Calculated properties

Formula & Symmetry & Functional & Bulk modulus [GPa] \\
\hline
cubic VZn$_3$ & Pm$\bar{3}$m & PET-OMAD-S (machine-learned potential) & 132 \\
cubic LaZn & Pm$\bar{3}$m & GGA-PBEsol & 53 \\
rhombohedral Tl$_2$Pb(SeO$_4$)$_2$ & R$\bar{3}$m & r2SCAN+rVV10 & 47 \\
TlCuSe & P4/nmm & r2SCAN+rVV10 & 35 \\